Simulation summary

## orthorhombic SrPdF4 (Fddd)
r2SCAN + SOC results
spin splitting of the valence band: 0.00 meV
valence-band spin-splitting strength αv: 0.00 eV Å
energy separation of the spin-split conduction bands: 0.00 meV
spin-splitting coefficient αCB: 0.00 eV Å

## orthorhombic TaCuGaAl (Pmmm)
r2SCAN results
ε2^inter(3 eV): 16
ε2^inter(5 eV): 13

## Ca2MgAu7 (P-4m2)
r2SCAN results
electronic density of states N(EF) with SO coupling: 0.36 per eV per atom

## OsTe2 (Pnnm), O on Te's site, in the growth that favours it most
r2SCAN with HSE06 band edges results
remark: further charges may be stable
energy of defect formation with the Fermi level at the gap centre: 3.48 eV

## marcasite-type nickel diselenide (Pnnm)
r2SCAN results
calculated Eg^dir: 0.55 eV

## MgLaCo2P2 (P-3m1)
LDA results
atomic volume: 15.0 Å³/atom

## monoclinic AgGaTeSe (Cc), v_Se
r2SCAN+rVV10 with HSE06 band edges results
zero-phonon transition energy for electron capture by the q = 0 defect: 0.86 eV
Franck–Condon relaxation energy on electron trapping by the 0 charge state: 0.97 eV

## cubic La3SbI3 (I4_132)
r2SCAN+rVV10 results
electronic density of states N(EF) with SO coupling: 0.58 per eV per atom

## Na3B5O8S (P21/c)
HSE06 results
calculated Eg^dir: 5.28 eV
calculated Eg (with SOC): 5.21 eV

## LaMgFe2Al7 (Pbam), (100) surface, ending in Al over Mg
r2SCAN results
direction-averaged surface stress (tensile positive): 0.7 N/m

## orthorhombic Ca3Pd2Bi3 (Cmcm), (041)-oriented surface
r2SCAN+rVV10 results
surface energy per unit area: 0.71 J m⁻²

## melt-quenched amorphous WSiB (atomic ratio W:Si:B = 70:13:17)
r2SCAN results
remark: a learned potential made the glass
gravimetric density: 15.794 g/cm³
energy of formation: 0.142 eV/atom